DFT results

Formula, Symmetry, Theory, Slope of wavenumber versus pressure for the highest mode at the Brillouin zone centre [cm⁻¹ per GPa], Mode Grüneisen parameter γ_i for the highest zone-centre optical mode, Pressure-induced shift rate of the highest-frequency Raman peak [cm⁻¹ per GPa], γ_min for Γ-point modes with ω > 50 cm⁻¹, Bulk modulus under hydrostatic pressure [GPa], Maximum phonon frequency ω_max at the Gamma point (no NAC) [1/cm]
Ti3Cr2Ge3, P63/mcm, r²SCAN, 3.96, 1.41, 3.71, -0.47, 116, 325